First-principles data

compound	symmetry	method	high-frequency dielectric constant
Ag1 Br3 Ge1	R3c	r2SCAN	5.48